Computed values

formula  symmetry  theory  remark  result
strontium titanium oxide  P4mm  TPSS  doubtful  unit-cell volume (Z = 1) 60.64 Å³
FrLuSe2  R-3m  PET-MAD-S 1.6+D3(BJ) (machine-learned potential)  -  unit-cell volume (hexagonal axes, Z = 3) 383.0 Å³
MgPt2  Fd-3m  DFT (LDA)  -  unit-cell volume 399.8 Å³; number of atoms in the cell 24
Sc8Ru5Si3  Pm-3m  DFT (r2SCAN)  -  unit-cell volume 267.8 Å³; number of formula units Z 1; volume per atom 16.74 Å³